When YMnInSe3 in Cmcm, #63 is calculated with HSE06 hybrid DFT, the computed bandgap is 1.99 eV.